DFT results

crystal  space group  theory  result
Pb3ZnTe4  R-3m, no. 166  PET-MAD-S 1.6 (machine-learned potential)  volume of the conventional unit cell (hexagonal axes, Z = 3) 765.7 Å³
Ba2Pd2Si  Fdd2  r2SCAN  unit cell volume 1036 Å³; number of formula units Z 8
Cu2ZrP2  P-3m1, no. 164  LDA  volume of the unit cell 73.64 Å³; number of atoms in the cell 5; volume per atom 14.73 Å³
MgPbSSe  R3m  SevenNet-0 (machine-learned potential)  unit-cell volume (hexagonal axes, Z = 3) 286.0 Å³
MoO3  R3c, no. 161  r2SCAN  volume of the unit cell (hexagonal axes) 323.0 Å³; number of atoms in the cell 24
ordered Sn0.25Ge0.75Te  Pm-3m, no. 221  PBEsol  cell volume V 216.8 Å³; number of atoms in the cell 8
ZrNiAuAl  P-3m1, no. 164  SevenNet-0 (machine-learned potential)  unit cell volume (Z = 2) 135.7 Å³
CaAlSn5  R-3m  r2SCAN  unit-cell volume (hexagonal axes) 1314 Å³; number of formula units Z 6
MgAl2  Cmcm, no. 63  PET-MAD-S 1.6 (machine-learned potential)  cell volume V 213.5 Å³; number of formula units Z 4; volume per atom 17.79 Å³
Mn3Fe  Pm-3n, no. 223  r2SCAN  volume of the conventional unit cell 106.0 Å³; number of atoms in the cell 8
δ-TiCu  -  PBEsol  unit cell volume (2 atoms) 27.27 Å³
In2Bi2S5  P-3m1, no. 164  SCAN+rVV10  unit cell volume 218.6 Å³; number of formula units Z 1; volume per atom 24.29 Å³
CuAgO  Cmcm, no. 63  PBEsol  cell volume 159.1 Å³; number of atoms in the cell 12
Ag2ZnCoS3  Pm, no. 6  r2SCAN+rVV10  volume of the unit cell 1247 Å³; number of formula units Z 10
SrCaNI  R3m  BLYP+D3(BJ)  volume of the unit cell (hexagonal axes) 287.9 Å³; number of formula units Z 3; volume per atom 23.99 Å³
Zr8PdPt7Sn2Ge2Si4  Cm, no. 8  HSE06  cell volume V (Z = 2) 940.0 Å³
AgLaSn  P4/nmm, no. 129  PBEsol  conventional cell volume 157.3 Å³; number of formula units Z 2
V5W2Os  Amm2, no. 38  r2SCAN  unit cell volume (Z = 4) 454.4 Å³
SiO2  Ibam, no. 72  MACE-MPA-0 (machine-learned potential)  unit cell volume 497.3 Å³; number of atoms in the cell 36
Ca2MgAu  P4/mmm, no. 123  PET-OMAD-S (machine-learned potential)  cell volume V 104.5 Å³; number of formula units Z 1
PdWP2  P63/mmc  HSE06  cell volume 119.0 Å³; number of formula units Z 2
BaLaFeO4  I4mm  MACE-MPA-0 (machine-learned potential)  volume of the conventional unit cell (14 atoms) 211.6 Å³; volume per atom 15.12 Å³
Ba3Pb3V4O16  P1, no. 1  r2SCAN  cell volume 404.0 Å³; number of formula units Z 1; volume per atom 15.54 Å³
TiW2  P-3m1  PET-MAD-S 1.6 (machine-learned potential)  conventional cell volume (3 atoms) 47.92 Å³; volume per atom 15.97 Å³
Zr3Se2SH3Cl3  Cm  HSE06+D3(BJ)  volume of the unit cell (Z = 2) 400.9 Å³; volume per atom 16.70 Å³
AuGaSiF6  P1  r2SCAN  volume of the conventional unit cell (72 atoms) 1123 Å³; volume per atom 15.60 Å³
Sr2MgWO6  P-1, no. 2  HSE06  unit cell volume 123.8 Å³; number of atoms in the cell 10
SrTiO3  R3m, no. 160  r2SCAN  conventional cell volume (hexagonal axes) 179.4 Å³; number of atoms in the cell 15; volume per atom 11.96 Å³
BaLaNbO5  P21/c, no. 14  r2SCAN  unit cell volume 490.2 Å³; number of formula units Z 4; volume per atom 15.32 Å³
YS2  P4/nmm, no. 129  vdW-DF3-opt2  unit cell volume (Z = 2) 116.4 Å³
K2Ba2BiSb  P-4m2, no. 115  r2SCAN  volume of the unit cell 573.7 Å³; number of atoms in the cell 12
Cu4TiGeSe6  Cm, no. 8  PET-MAD-S 1.6 (machine-learned potential)  volume of the conventional unit cell (Z = 2) 518.3 Å³; volume per atom 21.60 Å³